Calculated properties

At the the study of a defect in HSE06 (in r2SCAN's lattice) level, the Se(Sc) defect in Sc4SeS5 (C2/m, #12) shows a depth of the defect donor level from the conduction band edge (HSE06 hybrid functional) of 0.56 eV, an E_A − E_VBM of the defect (HSE06) of 0.47 eV and a HSE06 trap depth of the deepest defect level, relative to the nearest band edge of 0.47 eV.

According to r²SCAN, Al3RuZr2(10-11) (P63/mmc, #194) (terminated by half a layer of Ru over 2 Al) has a directionally averaged tensile surface stress of 2.4 N/m.